Calculated properties

FePtO$_{2}$ (space group R-3m)
functional: r2SCAN+U
DOS at E$_{F}$: 0.11 per eV per atom

Y$_{2}$Mn$_{17}$C$_{2}$ (space group P1)
functional: r2SCAN
DOS at E$_{F}$: 0.69 per eV per atom

Y$_{8}$AsP$_{3}$Te$_{4}$ (space group R-3m)
functional: r2SCAN+rVV10
DOS at E$_{F}$: 0.39 per eV per atom

Ba$_{5}$Sr$_{2}$Mg (space group Pmc2$_{1}$)
functional: r2SCAN
DOS at E$_{F}$: 0.91 per eV per atom